DFT (r2SCAN) gives Pt3InB in R-3m a D(E_F) of 0.25 per eV per atom.
DFT (r2SCAN) gives Ca6Si2O in Fm-3m a pressure coefficient of the band gap dE_g/dP of -23.5 meV/GPa, a calculated dE_g/d ln V of 1.12 eV, a calculated logarithmic volume derivative of the minimum direct bandgap of 1.60 eV and a bulk modulus B of 47.6 GPa.
HSE06 + spin-orbit coupling gives electron transport in SrGeV2O8 in C2/c a thermoelectric power (TEP) at 600 K with doping of 1e+18 per cubic centimetre of -784 uV/K, a thermoelectric power (TEP) at 600 K with doping of 1e+19 per cubic centimetre of -586 uV/K, a thermoelectric power (TEP) at 600 K with doping of 1e+20 per cubic centimetre of -387 uV/K and a thermoelectric power (TEP) at 600 K with doping of 1e+21 per cubic centimetre of -187 uV/K.
r²SCAN+rVV10 predicts that monoclinic ScAl3N4(010) [wurtzite (11-20)]/orthorhombic LaInO3(110) has a separation work of 2.34 J/m², a minimum interfacial distance of 1.78 Å and an interfacial dipole shift of 0.20 eV.
HSE06 + spin-orbit coupling gives electron transport in Bi2Cu2O2TeSe in P4mm a highest power factor normalised by the relaxation time at 600 K with a Seebeck coefficient of magnitude no less than 100 microvolts per K of 11 ×10¹⁰ W/(m K² s) and a highest power factor normalised by the relaxation time at 900 K with a Seebeck coefficient of magnitude no less than 100 microvolts per K of 46 ×10¹⁰ W/(m K² s).
DFT (r2SCAN) predicts that KCN in Cc has an effective mass of electrons of 0.93 m_e.
DFT (PBEsol) gives TaV2W3 in Amm2 a ΔH_f of -0.1 eV atom⁻¹.
DFT (r2SCAN) gives a (011)-oriented surface of β-Li2BeSiO4 (top layer a half layer of Li, then O, from the bulk band edges) a CBM depth below vacuum of 0.7 eV.
DFT (r2SCAN) gives a self-localized hole in SrLaInO4 in Pca2_1 a stabilisation energy of the self-trapped state of 0.48 eV, a level energy relative to the VBM (E − E_VBM) of 1.66 eV and a lattice distortion energy of 1.18 eV.
hybrid DFT (HSE06) predicts that Ca4Sb3 in Pbam has a calculated band-gap energy of 0.6 eV.
DFT (r2SCAN) gives the (116) surface of CaCu2Ga8 in I4/mmm a specific surface energy of 0.9 J/m².
hybrid DFT (HSE06) predicts that Ba on Zr's site in monoclinic ZrO2 in P21/c (remark: the host may rearrange around Ba_Zr(0)) has a metastable ε(0/−1) − E_v of 1.73 eV and a metastable E_c − ε(0/−1) of 3.48 eV.
r²SCAN+rVV10 with HSE06 band edges predicts that antiperovskite Sr3BiN(110) on rhombohedral NdAlO3(11-20) (remark: 4f levels left out) has a barrier height for holes going from Sr3BiN to NdAlO3 of 5.15 eV and a barrier height for electrons going from NdAlO3 to Sr3BiN of 0.20 eV.
DFT (r2SCAN) gives Bi3S4 in R-3m a majority-minus-minority spin polarisation of the current of 0.00 %, a min. plasma freq. over all directions of 0.69 eV, a max. eigenvalue of the ω_p tensor of 3.47 eV, an electron mean free path–resistivity product λρ_0 of 33.6 10⁻¹⁶ Ω m², a minimum ρλ over the transport axes of 23.0 10⁻¹⁶ Ω m² and a resistivity–mean free path product along the least favorable axis of 427.4 10⁻¹⁶ Ω m².
DFT (r2SCAN) gives Rh2PdGe2 in P4/mbm a real part of the relative permittivity at 633 nm of -2.2 and an Im(ε) at 633 nm of 12.
DFT (r2SCAN) predicts that Ti5Ge2Sb2 in Cmce has a Sb quadrupolar coupling constant C_Q (absolute value) of 114 MHz and a highest pure quadrupole resonance frequency of antimony of 31.7 MHz.